At the r2SCAN+rVV10 level, ErSCl in #59 (at 600 kelvin) shows a lattice thermal conductivity (a) of 3.5 W/(m K), a lattice thermal conductivity (b) of 3.2 W/(m K) and a lattice thermal conductivity (c) of 0.46 W/(m K).